At the DFT-r2SCAN level, Pd5In (No. 12) shows a mean Bader basin volume (Pd) of 15.9 Å³ and a mean Bader basin volume (In) of 14.3 Å³.
According to DFT-r2SCAN, TaNb2Zn (No. 99) has a mean Bader basin volume (Ta) of 18.0 Å³, a mean Bader basin volume (Nb) of 17.0 Å³ and a mean Bader basin volume (Zn) of 16.0 Å³.
At the DFT-r2SCAN level, La5Co6 (No. 65) shows a mean Bader basin volume (La) of 26.0 Å³ and a mean Bader basin volume (Co) of 21.1 Å³.
At the r2SCAN+U level, YVF5 (No. 15) shows a mean Bader basin volume (Y) of 12.3 Å³, a mean Bader basin volume (V) of 10.9 Å³ and a mean Bader basin volume (F) of 16.2 Å³.
According to DFT-r2SCAN, Cu4Se3 (No. 227) has a mean Bader basin volume (Cu) of 14.5 Å³ and a mean Bader basin volume (Se) of 24.4 Å³.
At the DFT-r2SCAN level, Cu5AuGe2 (No. 139) shows a mean Bader basin volume (Cu) of 11.8 Å³, a mean Bader basin volume (Au) of 17.8 Å³ and a mean Bader basin volume (Ge) of 15.2 Å³.
According to DFT-r2SCAN, W2Mo (No. 12) has a mean Bader basin volume (W) of 16.2 Å³ and a mean Bader basin volume (Mo) of 15.0 Å³.
At the DFT-r2SCAN level, pyromorphite (Pb5(PO4)3Cl) shows a mean Bader basin volume (Pb) of 21.0 Å³, a mean Bader basin volume (P) of 2.9 Å³, a mean Bader basin volume (O) of 15.0 Å³ and a mean Bader basin volume (Cl) of 25.8 Å³.
At the DFT-r2SCAN level, Sc3AgGa (No. 63) shows a mean Bader basin volume (Sc) of 14.5 Å³, a mean Bader basin volume (Ag) of 28.2 Å³ and a mean Bader basin volume (Ga) of 28.8 Å³.
According to DFT-r2SCAN, Er2ReB6 (No. 55) has a mean Bader basin volume (Er) of 12.8 Å³, a mean Bader basin volume (Re) of 15.2 Å³ and a mean Bader basin volume (B) of 9.0 Å³.
At the DFT-r2SCAN level, La3InGe2 (No. 71) shows a mean Bader basin volume (La) of 25.2 Å³, a mean Bader basin volume (In) of 29.3 Å³ and a mean Bader basin volume (Ge) of 34.5 Å³.
According to DFT-r2SCAN, BaBe13 (No. 226) has a mean Bader basin volume (Ba) of 22.1 Å³ and a mean Bader basin volume (Be) of 9.8 Å³.
According to DFT-r2SCAN, CsRbGa2As2O7 (No. 44) has a mean Bader basin volume (Cs) of 36.4 Å³, a mean Bader basin volume (Rb) of 28.8 Å³, a mean Bader basin volume (Ga) of 9.1 Å³, a mean Bader basin volume (As) of 20.9 Å³ and a mean Bader basin volume (O) of 16.9 Å³.
At the r2SCAN+rVV10 level, Ba5BiSbO2 (No. 123) shows a mean Bader basin volume (Ba) of 28.8 Å³, a mean Bader basin volume (Bi) of 60.1 Å³, a mean Bader basin volume (Sb) of 59.2 Å³ and a mean Bader basin volume (O) of 19.3 Å³.
According to DFT-r2SCAN, Zr3Rh2Si4 (No. 12) has a mean Bader basin volume (Zr) of 14.1 Å³, a mean Bader basin volume (Rh) of 19.1 Å³ and a mean Bader basin volume (Si) of 16.7 Å³.
At the DFT-r2SCAN level, Ta3FeRu2 (No. 65) shows a mean Bader basin volume (Ta) of 14.0 Å³, a mean Bader basin volume (Fe) of 13.3 Å³ and a mean Bader basin volume (Ru) of 18.4 Å³.